Calculated properties

- KRaGdWO6 (F-43m): r2SCAN quadrupole coupling size (O) 0.725 MHz, highest NQR line (O) 0.210 MHz
- NiInHfTe3 (P21/m): r2SCAN+rVV10 quadrupole coupling size (In) 66.9 MHz, highest NQR line (In) 10.9 MHz, field gradient Vzz (Hf) -5.78 ×10²¹ V/m², field gradient's asymmetry (Hf) 0.11, quadrupole coupling size (Hf) 471 MHz, highest NQR line (Hf) 101 MHz